First-principles data

Mg2LiAg (Fm-3m) was studied in MACE-MPA-0 (machine-learned potential), where its unit cell volume (Z = 4) equals 296.9 Å³.